DFT results

r²SCAN run on defect chalcopyrite CdGa2Se4 (I-4) finished: total magnetic moment = 0.00 μB per formula unit